First-principles data

3R-AgScO2, H at an interstitial site / r²SCAN with HSE06 band edges / luminescence band width at 300 K for capture of a hole by the defect with charge -1: 0.40 eV
MgIn2SnAs4 (I-42m), As vacancy / r²SCAN+rVV10 with HSE06 band edges (remark: further charges may be stable) / luminescence band width at 300 K for capture of a hole by the defect with charge -1: 0.26 eV
smithsonite (ZnCO3) (R-3c), Eu on Zn's site / r²SCAN with HSE06 band edges / luminescence band width at 300 K for capture of a hole by the defect with charge 0: 0.59 eV
ferroelectric LiTaO3 (R3c), N at an interstitial site / r²SCAN with HSE06 band edges / emission FWHM at 300 K for electron capture in charge state +3: 0.88 eV